At the HISS+SOC level, CaGaRh₂Si (I4mm) shows a unit cell volume of 172.5 Å³, a number of atoms in the cell of 10 and a volume per atom of 17.25 Å³.